{"formula": "rhombohedral Ni₂SrTeO₆", "sg": "R3, rhombohedral", "xc": "r²SCAN+U", "Curie–Weiss temperature [K]": -26}
{"formula": "NiV4S8", "sg": "C2/m", "xc": "r²SCAN", "remark": "In frozen waves, with the same functional and other k-points, the mode nearest to the one at 245i cm⁻¹ lies at 286i, so that frequency is doubtful", "percent a-axis strain at 1% volumetric strain": 0.49, "percent change in lattice parameter b per 1% change in volume": 0.27, "percent c-axis strain at 1% volumetric strain": 0.36}
{"formula": "tetragonal CuMgAs", "sg": "P4/nmm, tetragonal", "case": "O_{As}, under the most favorable growth conditions for the defect", "xc": "r²SCAN with HSE06 band edges", "formation energy in the -1 charge state with the Fermi level at the valence band maximum [eV]": 2.34}
{"formula": "tetragonal Ni₂B(110) with a tetragonal NbAs(001) overlayer", "xc": "r²SCAN+rVV10", "d_min (film–substrate) [Å]": 2.30}
{"formula": "La3SbPO", "sg": "P21/m", "xc": "r²SCAN+rVV10", "number of electrons in occupied 5d states per La atom": 1.8, "DOS-weighted average of E − EF over occupied La 5d states [eV]": -3.00, "number of electrons in occupied 4f states per La atom": 0.2, "DOS-weighted average of E − EF over occupied La 4f states [eV]": -2.83, "number of electrons in occupied 5s states per Sb atom": 1.5, "DOS-weighted average of E − EF over occupied Sb 5s states [eV]": -9.00}
{"formula": "monoclinic ULi₂K₂Te₄", "sg": "C2/m, monoclinic", "xc": "r²SCAN+rVV10", "hole eff. mass (b direction) [m_0]": 1.2, "effective hole mass along a direction tilted 13° from the c axis [m_0]": 12, "hole effective mass mh* at 13° from the (100) normal [m_0]": 29}
{"formula": "Pm-3m PbTiO3(110) on I-42d CuInS2(110)", "xc": "r²SCAN+rVV10 with HSE06 band edges", "VBO (PbTiO₃ − CuInS₂) [eV]": -1.54, "CBO (PbTiO₃ − CuInS₂) [eV]": -0.0181}
{"formula": "triclinic VCrO₃", "sg": "P1̄, triclinic", "xc": "r²SCAN+U", "energy above the convex hull [meV per atom]": 7, "mass per unit volume [g/cc]": 5.05}
{"formula": "tetragonal Ru₅TaZr₂Si₂", "sg": "P4/mbm, tetragonal", "case": "dilute limit of P doping", "xc": "r²SCAN", "remark": "it replaces Si; with a chemical potential of -1.73 eV for the replaced atom", "solution energy referenced to the solute's elemental chemical potential [eV]": -1.83}
{"formula": "tetragonal GaPt₃Y₂Si₄", "sg": "P4̄m2, tetragonal", "xc": "r²SCAN", "real part of the relative permittivity at 633 nm": 3.5, "ε″(633 nm)": 16}
{"formula": "orthorhombic CuZr₄O₂(100) slab", "sg": "Cmcm, orthorhombic", "case": "CuZr4O2-terminated, with CuZr4O2 beneath", "xc": "r²SCAN", "outward shift δz of outer Cu atoms with respect to mid-slab [Å]": 0.13, "outward shift δz of outer O atoms with respect to mid-slab [Å]": -0.16}
{"formula": "cubic WMgSrBaO₆", "sg": "F4̄3m, cubic", "xc": "r²SCAN shifted to the HSE06 gap", "long-wavelength index of refraction": 2.07, "electronic contribution to the dielectric constant": 4.27, "index of refraction at 589 nm": 2.12, "Abbe number (νd)": 27, "direct absorption onset at α = 1 μm⁻¹ [eV]": 4.60, "calculated optical absorption onset relative to Eg [eV]": 0.27}
{"formula": "YFeB14", "sg": "Imma", "xc": "r²SCAN", "bulk modulus B [GPa]": 215}
{"formula": "tetragonal ZnPt₅P", "sg": "P4/mmm, tetragonal", "xc": "r²SCAN", "bulk modulus B [GPa]": 233}
{"formula": "Na2ZnSnS4", "sg": "Pc", "xc": "r²SCAN", "electron Fröhlich coupling constant α": 1.15, "Eb of the large electron polaron [meV]": 42.3, "phonon-renormalised electron mass (Fröhlich polaron) [m_0]": 0.458, "Fröhlich hole–LO-phonon coupling constant α": 2.25, "Eb of the large hole polaron [meV]": 84.3}
{"formula": "orthorhombic Co₂FeLa₂", "sg": "Immm, orthorhombic", "xc": "r²SCAN", "average volume per atom [Å³ per atom]": 20.2}